According to optB86b-vdW, Ge₂SeS (P2₁/m) has an interlayer slip barrier per unit area of 5.20 meV/Å^2.

According to r2SCAN+rVV10, FeNbSe3 (P21/m) has an interlayer slip barrier per unit area of 3.14 meV/Å^2 and an energy barrier for interlayer sliding at the more resistant gap if two exist of 3.14 meV/Å^2.